At the GGA-PBEsol level, Ba₂HfO₄ (I4/mmm, tetragonal) shows a lowest ω_opt(Γ) (< 0 if imaginary) of 82.00 cm-1 and a lattice thermal conductivity perpendicular to the c axis at 300 K of 3.358 W/m·K.
At the evGW0 from r2SCAN level, BaSrO₂ (R-3m, rhombohedral) shows a minimum direct band gap (evGW0) of 4.87 eV.